DFT results

## W2NCl9 (space group P21/c), interstitial Li
r2SCAN+rVV10, against HSE06's band edges results
donor ionization energy: 0.86 eV
min(E<sub>T</sub> − E<sub>V</sub>, E<sub>C</sub> − E<sub>T</sub>) for the deepest defect level: 0.86 eV

## C<sub>12</sub>H<sub>8</sub>F<sub>3</sub>N<sub>3</sub>O (space group P-1, no. 2)
r2SCAN+rVV10 results
nitrogen 2p occupation number per atom: 3.6
VBM-referenced center of mass of the occupied N 2p partial DOS: -4.45 eV
fluorine 2p occupation number per atom: 5.2
VBM-referenced center of mass of the occupied F 2p partial DOS: -5.79 eV